Simulation summary

## LiMg₂B₄ [Immm]
r²SCAN results
unit cell volume: 152.3 Å³
number of atoms in the cell: 14

## MnAl₂HfO₆ [R3]
HSE results
remark: not the ground state
unit cell volume (hexagonal axes): 297.1 Å³
number of formula units Z: 3

## Cd₄Mg₂Se₃STe₂ [C2]
SevenNet-l3i5 (machine-learned potential) results
unit cell volume: 729.5 Å³
number of formula units Z: 2
volume per atom: 30.40 Å³

## BaCaZn2Ga2 [P-3m1]
GGA-PBEsol results
unit cell volume: 140.4 Å³
number of formula units Z: 1

## GaAlCO [P3m1]
RPBE results
unit cell volume (4 atoms): 50.76 Å³

## ScNi [Pm3̄m]
r²SCAN+D3 results
unit cell volume (Z = 1): 30.56 Å³

## NbSiC2 [R3m]
PET-OMAD-S (machine-learned potential) results
unit cell volume (hexagonal axes, Z = 3): 146.0 Å³

## Y₂ScAlN₄ [P4mm]
r²SCAN results
unit cell volume: 101.1 Å³
number of formula units Z: 1

## CoSn-type RhPb
GGA-PBE results
unit cell volume: 129.7 Å³
number of atoms in the cell: 6

## HgIn2PbI4 [C2/m]
r²SCAN results
unit cell volume: 632.0 Å³
number of formula units Z: 2

## Pd₄AuIn [P1̄]
HSE results
unit cell volume (Z = 1): 96.49 Å³

## tetragonal YNbO₄
SevenNet-0 (machine-learned potential) results
unit cell volume: 308.4 Å³
number of atoms in the cell: 24

## KRbAuBr₃Cl [Pm]
SevenNet-l3i5 (machine-learned potential) results
unit cell volume: 265.1 Å³
number of atoms in the cell: 7

## MgPbSe₂ [P3̄m1]
HSE results
unit cell volume (4 atoms): 99.90 Å³

## ordered In₀.₅Sc₀.₅N [P4/mmm]
GGA-PBEsol results
unit cell volume: 47.76 Å³
number of atoms in the cell: 4
volume per atom: 11.94 Å³

## ordered Na₁.₅Li₁.₅As [Cmce]
r²SCAN results
unit cell volume (64 atoms): 1295 Å³

## Mg₂ZnSi₂GeP₆ [Cm]
r²SCAN results
unit cell volume (Z = 2): 501.5 Å³
volume per atom: 20.89 Å³

## Ca₃Al₂N₄ [C2/c]
GGA-PBE results
unit cell volume: 486.7 Å³
number of atoms in the cell: 36
volume per atom: 13.52 Å³

## In4P3As [Cm]
GGA-PBEsol results
unit cell volume: 417.5 Å³
number of formula units Z: 2
volume per atom: 26.09 Å³

## HfTi₂Nb₂N₅ [R3m]
GGA-PBEsol results
unit cell volume (hexagonal axes, 30 atoms): 306.0 Å³

## NiReO₄ [P2₁/c]
r²SCAN+U results
unit cell volume (12 atoms): 127.8 Å³
volume per atom: 10.65 Å³

## HoAgTi2O6 [Pm]
r²SCAN results
unit cell volume: 223.0 Å³
number of atoms in the cell: 20

## Au₂In₃ [P6₃/mmc]
r²SCAN results
unit cell volume (10 atoms): 231.7 Å³

## ordered Si₀.₅Sn₀.₅ [Cm]
HSE results
unit cell volume: 321.1 Å³
number of atoms in the cell: 12

## LuCo₃B₂ [P6/mmm]
r²SCAN0 results
unit cell volume: 66.66 Å³
number of formula units Z: 1
volume per atom: 11.11 Å³

## Hf2N2Se [P-3m1]
DFT-LDA results
unit cell volume: 71.70 Å³
number of formula units Z: 1

## Cs₂SCl₂Br₄ [I4/mmm]
r²SCAN results
unit cell volume: 601.7 Å³
number of atoms in the cell: 18

## CdGeBr6 [R-3]
r²SCAN+rVV10 results
unit cell volume (hexagonal axes): 657.2 Å³
number of formula units Z: 3
volume per atom: 27.38 Å³

## PtRh₂Cd [Cmmm]
PET-MAD-S 1.6 (machine-learned potential) results
unit cell volume: 121.9 Å³
number of formula units Z: 2

## pyrite-type SiP₂ [Pa3̄]
RPBE results
unit cell volume (12 atoms): 192.6 Å³

## HfSe2 [P63/mmc]
rev-vdW-DF2 results
unit cell volume: 149.2 Å³
number of formula units Z: 2

## Cr₂Ni₉Ga [P4/mmm]
r²SCAN results
unit cell volume (12 atoms): 131.9 Å³
volume per atom: 10.99 Å³